Computed values

Compound & Space group & Theory & Result \\
\hline
Sn2SbS2I3 & No. 36 & HSE06+D3 & volume of the conventional unit cell (32 atoms) 954.9 Å³ \\
CaTlAlS4 & Cmcm & GGA-PBEsol & conventional cell volume (Z = 4) 674.9 Å³ \\
Al2GaNAs2 & P3m1 & GGA-PBEsol & cell volume V 112.5 Å³; number of formula units Z 1 \\
Ta7WN8 & No. 164 & GGA-PBEsol & unit cell volume 168.0 Å³; number of formula units Z 1; volume per atom 10.50 Å³ \\
Ti3Ta2C4 & No. 164 & r²SCAN & cell volume V 102.4 Å³; number of formula units Z 1 \\
Janus SnSSe & No. 156 & PBE+D3(BJ) & unit cell volume 72.12 Å³; number of atoms in the cell 3 \\
Sr4SbBr5 & C2/m & GGA-PBEsol & cell volume V 743.1 Å³; number of formula units Z 2 \\
ordered Hf0.5Ti0.5NbC2 & No. 12 & r²SCAN & cell volume V (16 atoms) 180.5 Å³ \\
MgAl2S4 & I-42m & GGA-PBE & unit cell volume (14 atoms) 312.6 Å³ \\
Li2CrOBr5 & Cm & HSE & cell volume (18 atoms) 509.1 Å³ \\
K2WCl6 & No. 139 & r2SCAN+rVV10 & volume of the conventional unit cell 463.7 Å³; number of formula units Z 2 \\
CoPd & P4/mmm & r2SCAN+rVV10 & volume of the unit cell (2 atoms) 26.03 Å³ \\